First-principles data

Task: estimate the HSE06 with spin-orbit coupling result for Bi2Sn2Te2Se3 [P-3m1].
Answer: HSE06 band gap including spin–orbit coupling 0.19 eV, signed inversion gap at the HSE06 level (positive if normal, negative if inverted) -0.41 eV and topological gap (HSE06) 0.19 eV